When Ba3Mg2Bi4 in C2/m is calculated with r2SCAN+rVV10, the distance to the convex hull is 68 meV atom⁻¹, the cohesive energy is 3.14 eV/atom, the ρ_calc is 6.65 g/cm3 and the ΔHf (incl. SOC) is -0.865 eV/atom.